Calculated properties

HSE predicts that tetragonal RhTaNb₂ in P4/mmm, No. 123 has a unit cell volume of 67.11 Å³ and a number of formula units Z of 1. r²SCAN gives Ga2Al3Sb5 in I-4m2 a unit cell volume of 586.1 Å³ and a number of formula units Z of 2. GGA-PBEsol gives monoclinic Si₅C₇ in Cm, No. 8 a unit cell volume of 250.5 Å³ and a number of atoms in the cell of 24. GGA-PBEsol predicts that Sr2Mg2ZnAu3Ga4 in Cm has a unit cell volume of 502.5 Å³ and a number of atoms in the cell of 24. r²SCAN predicts that Zr2YSe4 in P2/m has a unit cell volume of 172.1 Å³, a number of formula units Z of 1 and a volume per atom of 24.58 Å³. r²SCAN predicts that orthorhombic Zn₃Cs₄F₁₀ in Cmce, No. 64 has a unit cell volume of 1242 Å³ and a number of formula units Z of 4. r²SCAN predicts that cubic Bi₄Cu₃Nd₃ in I4̄3d, No. 220 has a unit cell volume of 984.8 Å³ and a number of atoms in the cell of 40. r2SCAN+D3(BJ) gives monoclinic Hg₂Cd₄Se₂Te₃S in C2, No. 5 a unit cell volume of 742.0 Å³ and a number of formula units Z of 2. r2SCAN+rVV10 gives cubic PtScP in F4̄3m, No. 216 a unit cell volume (12 atoms) of 214.6 Å³ and a volume per atom of 17.88 Å³. LDA gives nickeline (nickel arsenide) a unit cell volume of 54.11 Å³ and a number of formula units Z of 2. r²SCAN gives hexagonal Tl₂Hf₃B₄ in P6̄m2, No. 187 a unit cell volume (Z = 1) of 130.3 Å³. AM05 gives FeB-type MnB in Pnma a unit cell volume of 64.24 Å³, a number of atoms in the cell of 8 and a volume per atom of 8.030 Å³. PET-MAD-S 1.6 (machine-learned potential) gives tetragonal PbSc₃ in I4/mmm, No. 139 a unit cell volume of 189.3 Å³, a number of formula units Z of 2 and a volume per atom of 23.66 Å³. r2SCAN+rVV10 gives orthorhombic Zn₃Cs₂S₄ in Ibam, No. 72 a unit cell volume of 902.5 Å³ and a number of formula units Z of 4. TPSS gives rocksalt zirconium nitride a unit cell volume of 96.82 Å³ and a number of atoms in the cell of 8. GGA-PBEsol gives trigonal InTl₇Te₄ in P3m1, No. 156 a unit cell volume of 396.8 Å³ and a number of formula units Z of 1. PBEsol0 predicts that rhombohedral ordered Zr₀.₅Hf₀.₅C in R3m, No. 160 has a unit cell volume (hexagonal axes, 24 atoms) of 380.5 Å³. HSE predicts that rhombohedral Al₂Ga₃N₄Sb in R3m, No. 160 has a unit cell volume (hexagonal axes, 30 atoms) of 416.2 Å³. optB88-vdW gives monoclinic ReWTe₄ in Pm, No. 6 a unit cell volume of 327.3 Å³ and a number of formula units Z of 2. SevenNet-0 (machine-learned potential) gives monoclinic CoPt₃Hf₄ in Pm, No. 6 a unit cell volume of 145.5 Å³ and a number of atoms in the cell of 8. r2SCAN+rVV10 predicts that orthorhombic NiCs₂I₄ in Cmcm, No. 63 has a unit cell volume of 1179 Å³ and a number of atoms in the cell of 28. r²SCAN predicts that Ru2NiAl3 in P4/mmm has a unit cell volume (6 atoms) of 76.94 Å³. r²SCAN gives tetragonal GaSc₇N₇ in P4/mmm, No. 123 a unit cell volume of 176.5 Å³ and a number of formula units Z of 1. PET-OMAD-S (machine-learned potential) predicts that InP in I4/mcm has a unit cell volume (16 atoms) of 321.5 Å³ and a volume per atom of 20.10 Å³. PET-OMat-S (machine-learned potential) predicts that tetragonal PtNiHf₂Ge₂ in P4̄m2, No. 115 has a unit cell volume (18 atoms) of 327.4 Å³. r²SCAN gives monoclinic ZrTiSi₂ in C2/m, No. 12 a unit cell volume of 130.8 Å³ and a number of formula units Z of 2. SevenNet-0+D3(BJ) (machine-learned potential) gives monoclinic Y₂GeSiO₇ in Cm, No. 8 a unit cell volume (Z = 2) of 302.7 Å³. GGA-PBEsol gives rhombohedral Al₄Ni₂PtW in R3m, No. 160 a unit cell volume (hexagonal axes) of 317.8 Å³ and a number of atoms in the cell of 24. r²SCAN gives rhombohedral ScMn₂SbO₆ in R3, No. 146 a unit cell volume (hexagonal axes) of 346.2 Å³ and a number of atoms in the cell of 30. r2SCAN+D3(BJ) gives TiMoCu in P4/nmm a unit cell volume of 85.27 Å³ and a number of formula units Z of 2. r²SCAN gives HfGeSi2O8 in Pmmm a unit cell volume (Z = 1) of 113.4 Å³. r²SCAN gives CaLa2Si2 in P4/mbm a unit cell volume of 277.0 Å³ and a number of atoms in the cell of 10.